Computed values

NbTe₄W (P6̄m2), I_Te center (next to 3 W), 1 in 16 by rev-vdW-DF2 => substitution energy 0.23 eV
Al₃CuPt (P3m1), Fe_Pt center, under +2% of biaxial strain in the (0001) plane, 1 in 9 by r2SCAN meta-GGA (remark: doubtful) => substitution energy 1.97 eV
IrPt₃Si₄ (Pm), In_Si center (site 4 of 4), 1 in 16 by r2SCAN meta-GGA (remark: doubtful: it includes the strain energy of another functional's geometry) => substitution energy 0.88 eV
ordered In₀.₂₅Al₀.₇₅P₀.₅As₀.₅ (Pm), S_P center (next to 3 Al and 1 In), under +2.4% of biaxial strain in the (001) plane ({0001} on the underlying hexagonal axes), 1 in 8 by PET-OMat-S (machine-learned potential) => substitution energy -0.17 eV
S₃SeSnW (P3m1), As_Se center, under -1% of biaxial strain in the (0001) plane, 1 in 4 by PBE+D3(BJ) => substitution energy 1.34 eV
CaPbS₂ (R3̄m), Bi_Ca center, 1 in 7 by DFT (PBEsol) => substitution energy 4.50 eV
3R-CaSi2 (R-3m), Ga substituting for Si, under -1.2% of biaxial strain in the (0001) plane, 1 in 32 by DFT (PBEsol) => substitution energy 0.31 eV
AlN₃Sc₂ (P3̄m1), Si_Al center, 1 in 4 by MACE-MPA-0 (machine-learned potential) => substitution energy 1.38 eV
BGe₂Ta (P3m1), Ga_Ge center (7-fold site), 1 in 18 by r2SCAN meta-GGA => substitution energy 0.16 eV
As₄Si₃ (P4̄3m), Sn_As center, 1 in 16 by DFT-LDA => substitution energy 0.89 eV
MgO₆Zn₅ (P3m1), F_O center (site 2 of 6), 1 in 18 by DFT-LDA (remark: doubtful: it includes the strain energy of another functional's geometry) => substitution energy 0.62 eV
In4PAs3 (Pmm2), Te substituting for As (site 1 of 2), 1 in 12 by DFT (PBEsol) => substitution energy 0.50 eV
BiSb₃Te₆, I_Te center (site 3 of 6) in a sheet, 1 in 18 by PET-MAD-S 1.6 (machine-learned potential) => substitution energy -0.15 eV
D019 GaTi₃, Al_Ga center, 1 in 6 by WC (remark: doubtful: it includes the strain energy of another functional's geometry) => substitution energy 0.25 eV
In3GaAl2Sb6 (P-4m2), Sn substituting for In (site 1 of 2), 1 in 6 by DFT (PBEsol) (remark: doubtful) => substitution energy 0.68 eV
N₆TiZr₅ (Pmmm), Hf_Zr center (site 1 of 3), 1 in 10 by PET-OMat-S (machine-learned potential) => substitution energy -0.10 eV
ordered Cd₀.₅Hg₀.₅Te (P3m1), Ga_Hg center, 1 in 9 by PET-MAD-S 1.6 (machine-learned potential) => substitution energy -0.47 eV
CoFeNi (I4mm), Ga_Fe center, 1 in 9 by PET-OMat-S (machine-learned potential) => substitution energy -0.55 eV
BP (Imm2), As_P center, under -1.2% of biaxial strain in the (110) plane, 1 in 16 by PET-OMAD-S (machine-learned potential) => substitution energy 1.00 eV
BInSc₃ (R3̄m), N_B center, 1 in 7 by r2SCAN meta-GGA => substitution energy -4.17 eV
Co₃Ru₂Si₅ (P4/mmm), Ir_Co center (14-fold site), 1 in 12 by DFT (PBE) (remark: doubtful: it includes the strain energy of another functional's geometry) => substitution energy 0.35 eV
CoLuMnSi₂ (I4̄m2), Ti_Lu center, 1 in 5 by PET-OMat-S (machine-learned potential) => substitution energy 1.17 eV
ordered Hf₀.₅Ti₀.₅Si (Pmn2₁), Ge_Si center (next to 3 Hf, 2 Si and 4 Ti), 1 in 16 by DFT (PBEsol) => substitution energy 0.37 eV
ordered In₀.₅GaAl₀.₅O₃ (Cm), Co_Ga center (site 1 of 2), 1 in 6 by r2SCAN meta-GGA (remark: doubtful: it includes the strain energy of another functional's geometry) => substitution energy 2.73 eV
ordered Ge₂.₅Si₀.₅N₄ (I4̄), Sb_Ge center (site 2 of 2), 1 in 10 by DFT-LDA (remark: doubtful: it includes the strain energy of another functional's geometry) => substitution energy 3.61 eV
Na₆OS₅ (P3), Li_Na center (9-fold site), 1 in 18 by DFT (PBE) (remark: doubtful: it includes the strain energy of another functional's geometry) => substitution energy -0.11 eV
In3Al3P2Sb4 (P3m1), Se substituting for P (next to 4 In), 1 in 6 by PBEsol+D3(BJ) (remark: doubtful: it includes the strain energy of another functional's geometry) => substitution energy 0.07 eV
CoSi₂ (I4/mmm), Zn_Si center, under +1% of biaxial strain in the (001) plane, 1 in 16 by DFT (PBEsol) => substitution energy 1.37 eV
rhombohedral AlLaO₃, Hf_La center, 1 in 8 by PET-OMAD-S (machine-learned potential) => substitution energy 0.03 eV
S₄Ta₂Zn (P3̄m1), Ni_Zn center, 1 in 4 by MS2 (remark: doubtful: it includes the strain energy of another functional's geometry) => substitution energy -0.43 eV
Al3PSb2 (I-4m2), Ge substituting for P, 1 in 5 by PET-OMat-S (machine-learned potential) => substitution energy 1.28 eV
C₃Ti₂Zr (P3̄m1), B_C center (next to 3 Ti and 3 Zr), 1 in 12 by SCAN (remark: doubtful: it includes the strain energy of another functional's geometry) => substitution energy 1.35 eV